Simulation summary

Q: What does r2SCAN+rVV10 give for melt-quenched amorphous Zr₀.₈₅Hf₀.₁₅O₂ (remark: a learned potential made the glass)?
A: The density is 6.076 g/cm³, the Young's modulus is 148.235 GPa, the mean coordination of the cations is 6.535, the mean bond length is 2.126 Å and the formation energy is -3.678 eV/atom.

Q: What does PBEsol give for hexagonal TiNbB₄ [P6/mmm, #191]?
A: The formation energy is -1.0 eV per atom.